According to DFT-r2SCAN, SnRuZrLi in No. 216 has a volume of the unit cell (Z = 4) of 269.4 Å³.

According to DFT-PBEsol, ordered Ta$_{0.5}$Nb$_{0.5}$C in No. 123 has a volume of the unit cell of 43.93 Å³ and a number of atoms in the cell of 4.

At the DFT-r2SCAN level, Ga$_{3}$Co$_{2}$Sc$_{2}$ in No. 12 shows a volume of the unit cell of 215.2 Å³ and a number of formula units Z of 2.

According to PET-MAD-S 1.6 (machine-learned potential), InGaPAs in P-4m2 has a volume of the unit cell of 193.7 Å³, a number of formula units Z of 2 and a volume per atom of 24.21 Å³.

According to PET-MAD-S 1.6 (machine-learned potential), MoTa$_{3}$C$_{2}$ in No. 156 has a volume of the unit cell (Z = 1) of 80.73 Å³.

According to HSE06+D3, HfSnTe4 in Cmc21 has a volume of the unit cell of 695.8 Å³, a number of atoms in the cell of 24 and a volume per atom of 28.99 Å³.

At the DFT-r2SCAN level, Cu$_{2}$Ni$_{2}$Co in No. 166 shows a volume of the unit cell (hexagonal axes, Z = 6) of 327.0 Å³.

According to DFT-r2SCAN, CdSrO2 in I4_1/amd, tetragonal has a volume of the unit cell (Z = 4) of 240.5 Å³.

At the HSEsol level, Mo$_{3}$TaTi$_{2}$ in No. 99 shows a volume of the unit cell of 94.38 Å³ and a number of atoms in the cell of 6.

At the DFT-PBEsol level, TiNb2N3 in P63mc shows a volume of the unit cell of 149.9 Å³ and a number of formula units Z of 2.

According to DFT (LDA), AlRhRu$_{2}$ in No. 123 has a volume of the unit cell (4 atoms) of 53.09 Å³ and a volume per atom of 13.27 Å³.

At the MACE-MPA-0 (machine-learned potential) level, tetragonal yttrium niobate in No. 88 shows a volume of the unit cell of 311.2 Å³, a number of atoms in the cell of 24 and a volume per atom of 12.97 Å³.